First-principles data

compound, symmetry, functional, result
RbKCN2, P-3m1, r2SCAN meta-GGA, cell volume 239.9 Å³; number of formula units Z 2
nadorite (PbSbO₂Cl), -, DFT-LDA, cell volume (Z = 4) 355.8 Å³
Ba2Sr2SO3, I4/mmm, DFT (PBEsol), cell volume 353.8 Å³; number of formula units Z 2
zinc-blende InAs, -, RPBE, cell volume 249.4 Å³; number of atoms in the cell 8
Pb2SnSiAs4, I-42m, PET-MAD-S 1.6 (machine-learned potential), cell volume (16 atoms) 482.0 Å³
Ba₂H₃NS₆, #189, r2SCAN meta-GGA, cell volume 262.3 Å³; number of formula units Z 1
TaNb₂Mo₃, #123, PET-MAD-S 1.6 (machine-learned potential), cell volume (Z = 1) 100.9 Å³; volume per atom 16.82 Å³
Y18AgCu5Si6S42, R3, r2SCANh, cell volume (hexagonal axes) 4350 Å³; number of formula units Z 3
Ca₂Cu₃Ga, #8, BEEF-vdW, cell volume (Z = 2) 241.1 Å³
WMoSi₄, #11, DFT (PBEsol), cell volume (12 atoms) 160.4 Å³
Pd₅InAs, #123, r2SCAN meta-GGA, cell volume (7 atoms) 113.1 Å³
CdS, #136, PET-MAD-S 1.6 (machine-learned potential), cell volume (Z = 4) 212.3 Å³
LiScAl₂, #225, DFT (PBE), cell volume (Z = 4) 285.9 Å³
Au2ZnSb, R3m, MACE-MPA-0 (machine-learned potential), "cell volume (hexagonal axes, Z = 3) 257.5 Å³; volume per atom 21.45 Å³"
Ho₄Ir₇Ge₆, #229, r2SCAN meta-GGA, cell volume 578.0 Å³; number of atoms in the cell 34
hexagonal InGaO₃, -, DFT (PBE), cell volume (Z = 2) 120.1 Å³; volume per atom 12.01 Å³
RhPtZnIn, Pmmm, MS0, cell volume 60.70 Å³; number of atoms in the cell 4; volume per atom 15.17 Å³
defect chalcopyrite ZnGa₂S₄, -, DFT (PBE), cell volume 305.5 Å³; number of formula units Z 2
Li2CuI3, Cmc21, HSE06 hybrid DFT, cell volume 749.5 Å³; number of formula units Z 4; volume per atom 31.23 Å³
Cu₂GaN₂I, #119, DFT (PBEsol), cell volume 161.0 Å³; number of atoms in the cell 12
orthorhombic FeGaO₃, -, HSE06 hybrid DFT, cell volume (Z = 8) 416.4 Å³
Ca₃WO₆, #148, r2SCAN meta-GGA, "cell volume (hexagonal axes, 60 atoms) 831.0 Å³"
MgMnNiRh, #216, r2SCAN meta-GGA, cell volume (Z = 4) 217.9 Å³
Ga₂SeS₂, #44, DFT (PBEsol), cell volume (10 atoms) 222.2 Å³
Na₈SrZnW₂N₈, #5, HSE06 hybrid DFT, cell volume 609.2 Å³; number of formula units Z 2; volume per atom 15.23 Å³
InLaPt2Al2, P-3m1, DFT-LDA, cell volume 115.8 Å³; number of atoms in the cell 6; volume per atom 19.30 Å³
B20 NiSi, -, r2SCAN meta-GGA, cell volume 88.99 Å³; number of formula units Z 4
SiS₂, #22, r2SCANh, cell volume (Z = 16) 1260 Å³
MnVF₅, #15, r2SCAN+U, cell volume (Z = 4) 371.6 Å³
K₂CdGeS₄, #82, AM05, cell volume 439.7 Å³; number of atoms in the cell 16; volume per atom 27.48 Å³
Cu₃BiTe₄, #139, r2SCAN meta-GGA, cell volume (Z = 2) 390.6 Å³
MgFeF4, Cmmm, PET-OMat-S (machine-learned potential), cell volume 145.0 Å³; number of formula units Z 2